Q: What does r2SCAN+U give for Cs3Cu2HgF9 in C2, #5?
A: The average volume per atom is 16.7 Å^3/atom.